| compound | symmetry | system | lab value | theory | calculated VBM–CBM gap [eV] |
|---|---|---|---|---|---|
| tetragonal Al6IrAgNi2Pt2 | I4mm, no. 107 | - | - | HSE06 | 0.00 |
| monoclinic Co3Fe5 | P2/m, no. 10 | - | - | r2SCAN | 0.00 |
| CsAuI2Cl | I4/mmm | - | - | HSE06 | 0.82 |
| monoclinic HgK2Cl4 | C2/m, no. 12 | (010) facet, 8.3-Å-thick slab | - | HSE06 | 4.37 |
| tetragonal Pd2La2Sr | P4/mbm, no. 127 | - | - | r2SCAN | 0.00 |
| orthorhombic Au5Ta | Cmmm, no. 65 | - | - | optB88-vdW | 0.00 |
| NiAs-type niobium(II) sulfide | - | -0.75% [11-20] uniaxial strain | - | HSE06 | 0.00 |
| orthorhombic SnMnBaSe4 | Fdd2, no. 43 | - | - | HSE06 | 2.61 |
| C13H16I2N4O | P-1 | - | - | HSE06 | 2.75 |
| tetragonal barium dimolybdate | P4/mmm, no. 123 | - | - | r2SCAN | 0.24 |
| tetragonal Ir2VMo | P4/mmm, no. 123 | - | - | HSE06 | 0.00 |
| Pd | Fm-3m | +1.5% biaxial strain in the (111) plane | unstrained Pd (Fm-3m): band gap 0 eV (a metal, no gap) | AM05 | 0.00 |